Simulation summary

When LaZn2Al [No. 63] is calculated with r²SCAN, the mean Bader atomic volume of lanthanum is 22.9 Å³, the mean Bader atomic volume of zinc is 20.0 Å³ and the mean Bader atomic volume of aluminum is 19.5 Å³.
We ran r²SCAN on TlCrSeO6 [No. 149] and found that its Bader partial charge averaged over Tl sites is 1.76 e, its Bader partial charge averaged over Cr sites is 1.90 e, its Bader partial charge averaged over Se sites is 2.83 e and its Bader partial charge averaged over O sites is -1.08 e.
When CuAlP2S6 [No. 146] (at 300 K) is calculated with r²SCAN+rVV10, the ω at 50% κ_ph accumulation is 45 cm⁻¹ and the ω at 90% κ_ph accumulation is 98 cm⁻¹.
When CeAsO3 [P21/m] is calculated with r²SCAN+U, the opposite-spin valence band edge below the VBM is 1.15 eV and the width of the fully spin-polarized energy window above the CBM is 0.23 eV.
We ran r²SCAN on ZrCu5 [No. 191] and found that its ρλ along the worst axis is 9.78 ×10⁻¹⁶ Ω m².
When a K_Ba center in Ba2TmNbO6 [No. 225] is calculated with r²SCAN with HSE06 band edges, the emission bandwidth at 300 K for electron capture by a center of charge 0 is 0.69 eV.
We ran r²SCAN on Mg2Rh3Ge [Cmmm] and found that its bare Drude plasma energy is 4.47 eV, its unscreened plasma energy (minimum over polarisation directions) is 4.04 eV, its energy of the lowest-lying plasmon is 18.52 eV, its localized surface plasmon resonance quality factor −ε_1/ε_2 at 633 nm is 0.04, its solar energy absorption of an opaque layer is 44 % and its light transmittance τ_v of a 10 nm layer is 26 %.
When V2Ni3Ge [No. 194] is calculated with r²SCAN with spin–orbit coupling, the V orbital magnetic moment (spin quantization axis along a) is -0.007 Bohr magnetons and the Ni orbital magnetic moment (spin quantization axis along a) is 0.015 Bohr magnetons.